Simulation summary

We ran r²SCAN+rVV10 with HSE06 band edges on R-3m Ti8C5(0001) on Fm-3m Li2S(111) (remark: this method failed a lab check: a barrier's change between two metals on one substrate) and found that its Schottky barrier height for electrons is 0.364 eV and its Schottky barrier height for holes is 3.96 eV.

When rhombohedral Nb₂CrCo₃ (R3̄m, rhombohedral) is calculated with DFT-r2SCAN, the elastic constant C11 is 299 GPa, the elastic constant C12 is 149 GPa, the elastic constant C13 is 106 GPa, the elastic constant C33 is 304 GPa, the elastic constant C44 is 78.2 GPa and the elastic constant C14 is 14.7 GPa.

When orthorhombic Al₁₀Ge₂O₁₉ (Cmc2₁, orthorhombic) is calculated with DFT-r2SCAN, the hole Fröhlich coupling constant is 9.18 and the mean polar LO phonon energy is 83 meV.

When cubic Pt₃Rh (Pm3̄m, cubic) (under 4 GPa pressure) is calculated with SCAN, the calculated Eg is 0.0 eV.

When orthorhombic Rb₂CuSb (Cmcm, orthorhombic) is calculated with DFT-r2SCAN, the total magnetic moment per atom is 0.0 μ_B/atom.

When KH(110) (Fm3̄m) grown on CsPbBr₃(010) (Pnma) is calculated with r²SCAN+rVV10, the interface separation energy is 0.703 J/m2, the shortest interatomic distance across the interface is 1.98 Å and the dipole potential step across the interface is -2.66 eV.

When HfSc3Ir2 (Fmm2) is calculated with DFT-HSE06, the calculated Eg is 0.0 eV.

We ran DFT-r2SCAN on Ba2YF7 (C2/c) and found that its hole polaron level above the VBM is 4.58 eV and its self-trapping energy EST of a hole is 1.98 eV.

We ran DFT-HSE06 on tetragonal Rb₂CuMnBr₆ (I4/mmm, tetragonal) and found that its calculated Eg is 0.9 eV.

We ran DFT-r2SCAN on baddeleyite-type TiO₂ (at T = 300 K) and found that its 100 × F_cubic/F_harmonic at classical thermal displacements is 12, its percent of heat-carrying phonon scattering due to four-phonon processes is 4 and its percentage of lattice thermal conductivity from wave-like tunnelling is 7.

We ran DFT-r2SCAN on hexagonal Sc₄As₃Te (P6₃/mmc, hexagonal) and found that its E_form is -1.6 eV/atom.

We ran DFT-r2SCAN on amorphous W60B40 (remark: a learned potential made the glass) and found that its density ρ is 15.72 g/cm^3, its average coordination number Z is 11.4, its avg. bond length is 2.585 Å and its E_form is 0.0279 eV/atom.

When orthorhombic Sc₂Te₃ (Fddd, orthorhombic) is calculated with HSE06 with spin–orbit coupling, the intrinsic carrier conc. (T = 300 K) is 7.1e+16 per cm³, the intrinsic carrier conc. (T = 600 K) is 2.6e+18 per cm³ and the intrinsic carrier conc. (T = 900 K) is 1.2e+19 per cm³.

When SmAuSn (P63mc) is calculated with DFT-r2SCAN, the resistivity × MFP, worst axis is 168 ×10⁻¹⁶ Ω m².

We ran DFT-r2SCAN on Zn2InAl2 (I4/mmm) and found that its unscreened Drude plasma energy is 8.15 eV, its lowest principal unscreened plasma frequency is 5.56 eV, its lowest plasmon excitation energy is 12.74 eV, its plasmonic figure of merit −ε′/ε″ at 633 nm is 0.62, its αs (opaque sample) is 19 % and its fraction of daylight transmitted by a 10-nm-thick film is 8 %.

When Sr on Hf's site in HfO2 (Pca21) is calculated with DFT-HSE06 (remark: the host may rearrange around Sr_Hf(+2); the host may rearrange around Sr_Hf(+1)), the E(2+/+) - E_VBM is 0.56 eV and the E_CBM - E(2+/+) is 5.53 eV.

When P on S's site in CsPrS2 (R-3m) is calculated with r²SCAN+rVV10 with HSE06 band edges (remark: further charges may be stable), the no-phonon line energy for electron trapping by the defect in charge state 0 is 1.60 eV, the reorganization energy for electron capture by the q = 0 defect is 0.54 eV, the average vibrational quantum for electron capture by a centre of charge 0 is 23 meV, the HR factor S, lower limit (e⁻ capture, charge state 0) is 23.6, the classical electron capture barrier ΔEb (initial charge 0) is 0.52 eV and the emission peak energy for radiative electron capture in charge state 0 is 1.06 eV.

When the (31-1) surface of Sr2Hf3O8 (C2/m) (ending in 2 O over Hf, from the bulk band edges) is calculated with DFT-r2SCAN, the CBM depth below vacuum is 1.7 eV.

We ran DFT-PBEsol on tetragonal Fe₈Ir(100) surface (I4/mmm, tetragonal) (8.5 Å thick layer) and found that its electron work function is 4.1 eV.

When monoclinic Cu₃SnP₇ (P2₁/m, monoclinic) is calculated with DFT-r2SCAN, the E_form is -0.2 eV/atom.

When non-crystalline (HfO₂)₀.₇₀₆(La₂O₃)₀.₁₇₆(SiO₂)₀.₁₁₈ is calculated with r²SCAN+rVV10 (remark: a learned potential made the glass; this method failed its lab check; its conductivities tend to be low), the Allen–Feldman κ at 600 K is 0.863 W m-1 K-1.

We ran r²SCAN+rVV10 on orthorhombic Cs₂ZnVS₄ (Fddd, orthorhombic) and found that its energy above hull (E_hull) is 48 meV per atom, its cohesive energy per atom is 3.84 eV/atom and its density ρ is 3.58 g/cm^3.

When NaMnNpBr6 (P-31c) is calculated with DFT-HSE06, the calculated minimum vertical gap between the valence and conduction bands is 3.80 eV.

When Ca5Pt4 (C2/m) (+1.5% biaxial strain in the (001) plane) is calculated with DFT-r2SCAN, the energy difference ΔE with respect to the unstrained lattice is 2.550 meV per atom and the half-trace of the in-plane stress tensor (compression negative) is 1.184 GPa.